Computed values

## amorphous In0.35Sn0.34Zn0.31Ox
r2SCAN with HSE06's shift results
remark: a learned potential made the glass
real part of the refractive index at 633 nm: 2.102